Calculated properties

According to PET-MAD, by classical dynamics at 300 K, Hf2V3Os (space group P63/mmc) (temperature: 1600) has a linear thermal expansion coefficient at 300 K from molecular dynamics with a universal interatomic potential of 7.6 ppm/°C.

According to PET-MAD, by classical dynamics at 300 K, Th3P4-type La3Se4 (temperature: 1200) has a linear thermal expansion coefficient at 300 K from molecular dynamics with a universal interatomic potential of 15.4 ppm/°C.